Calculated properties

According to DFT (LDA), cubic Li2S has a polycrystalline shear modulus in the Voigt-Reuss-Hill approximation of 36.33 GPa, a VRH-averaged elastic modulus E of 86.35 GPa, an elastic modulus C11 of 92.38 GPa, an elastic modulus C12 of 23.07 GPa, an elastic modulus C44 of 37.50 GPa and a Γ-point frequency of the computational cell's topmost phonon branch of 520.4 1/cm.
At the r2SCAN+rVV10 level, the (100) surface plane of Nb2CN [C2/m] (13.4-Å-thick slab) (remark: doubtful: it includes the strain energy of another functional's geometry) shows a surface energy γ of 1.69 J/m2.